## orthorhombic intermetallic Fe₇Pt [Pmmm]
LDA results
density of states within about 0.2 eV of the Fermi energy: 0.946 states/eV per atom
spin polarization near the Fermi level: -10.01 %
largest on-site spin moment: 2.678 μ_B

## Ti2Ag [I4/mmm], +2% uniaxial strain along [100], other dimensions held
rSCAN results
density of states within about 0.2 eV of the Fermi energy: 0.595 states/eV per atom
mean Fermi velocity ⟨v_F⟩: 3.666 10⁵ m/s
strain energy: 4.022 meV/atom
uniaxial tensile stress (negative in compression): 3.936 GPa

## tetragonal intermetallic Cd₄Cu [I4/mmm]
r2SCAN+SOC results
density of states within about 0.2 eV of the Fermi energy: 0.330 states/eV per atom

## cubic ZrSi₇ (zirconium silicide) [Fm3̄m]
HSE06 results
remark: doubtful
density of states within about 0.2 eV of the Fermi energy: 0.339 states/eV per atom